| crystal | space group | method | mean interband ε2 from 800 to 2500 nm |
|---|---|---|---|
| tetragonal Zr3Mo4 | I4/mmm | r²SCAN | 46 |
| Ag2TeSe | Cm | r²SCAN+rVV10 | 6.1 |
| orthorhombic SrPd2P | Pnma | r²SCAN | 17 |
| orthorhombic ThTc4Ge2 | Cmmm | r²SCAN | 24 |
| tetragonal VMnRuAl | P4mm | r²SCAN | 22 |
| tetragonal PdPtCu2 | P4/mmm | r²SCAN | 27 |
| BaLa3Se4 | P63/mmc | r²SCAN+rVV10 | 11 |
| monoclinic Ag5SeO6 | C2/m | r²SCAN | 7.4 |
| tetragonal CaNiPdAs2 | I-4m2 | r²SCAN | 20 |
| rhombohedral V4Cr | R-3m | r²SCAN | 41 |
| tetragonal CoGa4Al | I4/mcm | r²SCAN | 31 |
| orthorhombic TiNiRhPd | Pmmm | r²SCAN | 28 |